| compound | symmetry | theory | remark | result |
|---|---|---|---|---|
| Os2NBr8 | C2/m | HSE06 | - | magnitude of the largest Os magnetic moment within atomic spheres 0.39 Bohr magnetons; magnitude of the largest Br magnetic moment within atomic spheres 0.15 Bohr magnetons; magnitude of the largest N magnetic moment within atomic spheres 0.13 Bohr magnetons |
| monoclinic KIrV2O8 | C2/m | HSE06 | - | magnitude of the largest Ir magnetic moment within atomic spheres 0.89 Bohr magnetons; magnitude of the largest O magnetic moment within atomic spheres 0.11 Bohr magnetons |
| triclinic CsMnCr2O8 | P-1 | HSE06 | - | magnitude of the largest Mn magnetic moment within atomic spheres 3.27 Bohr magnetons |
| NaPbPdO4 | C2/c | HSE06 | - | magnitude of the largest Pd magnetic moment within atomic spheres 0.56 Bohr magnetons; magnitude of the largest O magnetic moment within atomic spheres 0.17 Bohr magnetons |
| orthorhombic BaTm2NiO5 | Immm | HSE06 | 4f moments left out | magnitude of the largest Ni magnetic moment within atomic spheres 1.62 Bohr magnetons |
| Sr3IrN3 | P63/m | HSE06 | - | magnitude of the largest Ir magnetic moment within atomic spheres 0.17 Bohr magnetons; magnitude of the largest N magnetic moment within atomic spheres 0.13 Bohr magnetons |
| monoclinic ZnScVO4 | C2/m | HSE06 | - | magnitude of the largest V magnetic moment within atomic spheres 1.52 Bohr magnetons |
| MgMnCl6 | C2 | HSE06 | - | magnitude of the largest Mn magnetic moment within atomic spheres 3.18 Bohr magnetons |